Simulation summary

Task: estimate the r²SCAN + SOC result for CB electrons in ordered Ga0.25Al0.75Sb (space group P-43m) (remark: The undoped crystal's own electrons and holes change the coefficient by 10 μV/K or more up to 10¹⁸ per cm³ at 900 K, and the second set's often at heavier doping and lower temperature too. Those values hang on the gap, and on giving electrons and holes the same relaxation time. r2SCAN usually makes a gap too narrow. HSE06 gives these bands a gap of 0.90 eV).
Answer: Seebeck coefficient at 300 K (doping 1e+18 per cm³) -238 μV/K, Seebeck coefficient at 300 K (doping 1e+19 per cm³) -87 μV/K and Seebeck coefficient at 300 K (doping 1e+20 per cm³) -39 μV/K

Task: estimate the r²SCAN + SOC result for positive charge carriers (holes) in CaIn2O4 (space group Pnma).
Answer: Seebeck coefficient at 300 K (doping 1e+18 per cm³) 785 μV/K, Seebeck coefficient at 300 K (doping 1e+19 per cm³) 587 μV/K, Seebeck coefficient at 300 K (doping 1e+20 per cm³) 388 μV/K and Seebeck coefficient at 300 K (doping 1e+21 per cm³) 192 μV/K

Q: What does r²SCAN + SOC give for positive charge carriers (holes) in Sr2GeF8 (space group C2/m)?
A: The Seebeck coefficient at 300 K (doping 1e+18 per cm³) is 735 μV/K, the Seebeck coefficient at 300 K (doping 1e+19 per cm³) is 536 μV/K, the Seebeck coefficient at 300 K (doping 1e+20 per cm³) is 337 μV/K and the Seebeck coefficient at 300 K (doping 1e+21 per cm³) is 125 μV/K.

Task: estimate the r²SCAN + SOC result for CB electrons in Ba4SbPO (space group I4mm) (remark: The undoped crystal's own electrons and holes change the coefficient by 10 μV/K or more up to 10¹⁸ per cm³ at 900 K, and the second set's often at heavier doping and lower temperature too. Those values hang on the gap, and on giving electrons and holes the same relaxation time. r2SCAN usually makes a gap too narrow. HSE06 gives these bands a gap of 1.07 eV).
Answer: Seebeck coefficient at 300 K (doping 1e+18 per cm³) -353 μV/K, Seebeck coefficient at 300 K (doping 1e+19 per cm³) -169 μV/K and Seebeck coefficient at 300 K (doping 1e+20 per cm³) -51 μV/K

Q: What does r²SCAN + SOC give for positive charge carriers (holes) in rock-salt SrTe (space group Fm-3m)?
A: The Seebeck coefficient at 300 K (doping 1e+18 per cm³) is 464 μV/K, the Seebeck coefficient at 300 K (doping 1e+19 per cm³) is 270 μV/K, the Seebeck coefficient at 300 K (doping 1e+20 per cm³) is 104 μV/K and the Seebeck coefficient at 300 K (doping 1e+21 per cm³) is 29 μV/K.

Q: What does HSE06 + SOC give for CB electrons in BiOS (space group I4/mmm)?
A: The Seebeck coefficient at 300 K (doping 1e+18 per cm³) is -398 μV/K, the Seebeck coefficient at 300 K (doping 1e+19 per cm³) is -205 μV/K and the Seebeck coefficient at 300 K (doping 1e+20 per cm³) is -58 μV/K.

Task: estimate the r²SCAN + SOC result for positive charge carriers (holes) in NaNbO3 (space group R3c).
Answer: Seebeck coefficient at 300 K (doping 1e+18 per cm³) 820 μV/K, Seebeck coefficient at 300 K (doping 1e+19 per cm³) 622 μV/K, Seebeck coefficient at 300 K (doping 1e+20 per cm³) 424 μV/K and Seebeck coefficient at 300 K (doping 1e+21 per cm³) 226 μV/K

Task: estimate the HSE06 + SOC result for CB electrons in MgZr4O9 (space group C2/m).
Answer: Seebeck coefficient at 300 K (doping 1e+18 per cm³) -600 μV/K, Seebeck coefficient at 300 K (doping 1e+19 per cm³) -402 μV/K, Seebeck coefficient at 300 K (doping 1e+20 per cm³) -210 μV/K and Seebeck coefficient at 300 K (doping 1e+21 per cm³) -44 μV/K

Q: What does r²SCAN + SOC give for positive charge carriers (holes) in Ba2GaHP4O14 (space group P-1)?
A: The Seebeck coefficient at 300 K (doping 1e+18 per cm³) is 714 μV/K, the Seebeck coefficient at 300 K (doping 1e+19 per cm³) is 516 μV/K, the Seebeck coefficient at 300 K (doping 1e+20 per cm³) is 318 μV/K and the Seebeck coefficient at 300 K (doping 1e+21 per cm³) is 128 μV/K.

Task: estimate the r²SCAN + SOC result for positive charge carriers (holes) in Ba2P2TeO9 (space group P-1).
Answer: Seebeck coefficient at 300 K (doping 1e+18 per cm³) 686 μV/K, Seebeck coefficient at 300 K (doping 1e+19 per cm³) 487 μV/K, Seebeck coefficient at 300 K (doping 1e+20 per cm³) 289 μV/K and Seebeck coefficient at 300 K (doping 1e+21 per cm³) 89 μV/K

Q: What does r²SCAN + SOC give for CB electrons in ordered HfSe0.5S1.5 (space group P-3m1) (remark: The undoped crystal's own electrons and holes change the coefficient by 10 μV/K or more up to 10¹⁸ per cm³ at 900 K, and the second set's often at heavier doping and lower temperature too. Those values hang on the gap, and on giving electrons and holes the same relaxation time. r2SCAN usually makes a gap too narrow. HSE06 gives these bands a gap of 1.44 eV)?
A: The Seebeck coefficient at 300 K (doping 1e+18 per cm³) is -431 μV/K, the Seebeck coefficient at 300 K (doping 1e+19 per cm³) is -240 μV/K, the Seebeck coefficient at 300 K (doping 1e+20 per cm³) is -100 μV/K and the Seebeck coefficient at 300 K (doping 1e+21 per cm³) is -75 μV/K.

Q: What does r²SCAN + SOC give for holes in Mg3Cu2Zn2P4 (space group P-3m1) (remark: The undoped crystal's own electrons and holes change the coefficient by 10 μV/K or more up to 10²⁰ per cm³ at 300 K, up to 10²⁰ at 600 K and up to 10²⁰ at 900 K, and the second set's often at heavier doping and lower temperature too. Those values, of which some even have their sign reversed, hang on the overlap, and on giving electrons and holes the same relaxation time. r2SCAN can close a real gap. HSE06 gives these bands a gap of 0.13 eV)?
A: The Seebeck coefficient at 300 K (doping 1e+18 per cm³) is -7 μV/K, the Seebeck coefficient at 300 K (doping 1e+19 per cm³) is -5 μV/K, the Seebeck coefficient at 300 K (doping 1e+20 per cm³) is 15 μV/K and the Seebeck coefficient at 300 K (doping 1e+21 per cm³) is 20 μV/K.

Task: estimate the HSE06 + SOC result for electrons in Sr3Te4O11 (space group P-1).
Answer: Seebeck coefficient at 300 K (doping 1e+18 per cm³) -610 μV/K, Seebeck coefficient at 300 K (doping 1e+19 per cm³) -412 μV/K, Seebeck coefficient at 300 K (doping 1e+20 per cm³) -217 μV/K and Seebeck coefficient at 300 K (doping 1e+21 per cm³) -42 μV/K

Q: What does r²SCAN + SOC give for CB electrons in ordered SnSe0.25S0.75 (space group Pm) (remark: The undoped crystal's own electrons and holes change the coefficient by 10 μV/K or more up to 10¹⁸ per cm³ at 900 K, and the second set's often at heavier doping and lower temperature too. Those values hang on the gap, and on giving electrons and holes the same relaxation time. r2SCAN usually makes a gap too narrow. HSE06 gives these bands a gap of 0.99 eV)?
A: The Seebeck coefficient at 300 K (doping 1e+18 per cm³) is -392 μV/K, the Seebeck coefficient at 300 K (doping 1e+19 per cm³) is -203 μV/K, the Seebeck coefficient at 300 K (doping 1e+20 per cm³) is -71 μV/K and the Seebeck coefficient at 300 K (doping 1e+21 per cm³) is -43 μV/K.

Q: What does HSE06 + SOC give for CB electrons in NaAu(IO3)4 (space group P1)?
A: The Seebeck coefficient at 300 K (doping 1e+18 per cm³) is -712 μV/K, the Seebeck coefficient at 300 K (doping 1e+19 per cm³) is -514 μV/K, the Seebeck coefficient at 300 K (doping 1e+20 per cm³) is -316 μV/K and the Seebeck coefficient at 300 K (doping 1e+21 per cm³) is -124 μV/K.

Q: What does HSE06 + SOC give for electrons in K2Sn(NH2)6 (space group R-3)?
A: The Seebeck coefficient at 300 K (doping 1e+18 per cm³) is -392 μV/K, the Seebeck coefficient at 300 K (doping 1e+19 per cm³) is -202 μV/K and the Seebeck coefficient at 300 K (doping 1e+20 per cm³) is -63 μV/K.

Task: estimate the HSE06 + SOC result for holes in YInSe2 (space group R-3m).
Answer: Seebeck coefficient at 300 K (doping 1e+18 per cm³) 310 μV/K, Seebeck coefficient at 300 K (doping 1e+19 per cm³) 134 μV/K and Seebeck coefficient at 300 K (doping 1e+20 per cm³) 37 μV/K

Task: estimate the r²SCAN + SOC result for CB electrons in C-type La2O3.
Answer: Seebeck coefficient at 300 K (doping 1e+18 per cm³) -446 μV/K, Seebeck coefficient at 300 K (doping 1e+19 per cm³) -252 μV/K and Seebeck coefficient at 300 K (doping 1e+20 per cm³) -93 μV/K

Q: What does r²SCAN + SOC give for CB electrons in HgCd2SeS2 (space group Cmc21)?
A: The Seebeck coefficient at 300 K (doping 1e+18 per cm³) is -206 μV/K and the Seebeck coefficient at 300 K (doping 1e+19 per cm³) is -69 μV/K.

Task: estimate the r²SCAN + SOC result for CB electrons in K2CdP2O7 (space group C2/c).
Answer: Seebeck coefficient at 300 K (doping 1e+18 per cm³) -409 μV/K, Seebeck coefficient at 300 K (doping 1e+19 per cm³) -218 μV/K and Seebeck coefficient at 300 K (doping 1e+20 per cm³) -72 μV/K

Task: estimate the HSE06 + SOC result for positive charge carriers (holes) in BaYAuTeSe2 (space group Cmcm).
Answer: Seebeck coefficient at 300 K (doping 1e+18 per cm³) 455 μV/K, Seebeck coefficient at 300 K (doping 1e+19 per cm³) 263 μV/K and Seebeck coefficient at 300 K (doping 1e+20 per cm³) 103 μV/K

Q: What does r²SCAN + SOC give for positive charge carriers (holes) in CdGeAsP (space group Cc) (remark: The undoped crystal's own electrons and holes change the coefficient by 10 μV/K or more up to 10¹⁸ per cm³ at 900 K, and the second set's often at heavier doping and lower temperature too. Those values hang on the gap, and on giving electrons and holes the same relaxation time. r2SCAN usually makes a gap too narrow. HSE06 gives these bands a gap of 1.06 eV)?
A: The Seebeck coefficient at 300 K (doping 1e+18 per cm³) is 342 μV/K, the Seebeck coefficient at 300 K (doping 1e+19 per cm³) is 181 μV/K, the Seebeck coefficient at 300 K (doping 1e+20 per cm³) is 98 μV/K and the Seebeck coefficient at 300 K (doping 1e+21 per cm³) is 45 μV/K.

Task: estimate the HSE06 + SOC result for positive charge carriers (holes) in hexagonal BaTiSe3.
Answer: Seebeck coefficient at 300 K (doping 1e+18 per cm³) -55 μV/K, Seebeck coefficient at 300 K (doping 1e+19 per cm³) -30 μV/K, Seebeck coefficient at 300 K (doping 1e+20 per cm³) 106 μV/K and Seebeck coefficient at 300 K (doping 1e+21 per cm³) 46 μV/K

Task: estimate the r²SCAN + SOC result for positive charge carriers (holes) in SrSnGeO5 (space group C2/c).
Answer: Seebeck coefficient at 300 K (doping 1e+18 per cm³) 727 μV/K, Seebeck coefficient at 300 K (doping 1e+19 per cm³) 528 μV/K, Seebeck coefficient at 300 K (doping 1e+20 per cm³) 330 μV/K and Seebeck coefficient at 300 K (doping 1e+21 per cm³) 134 μV/K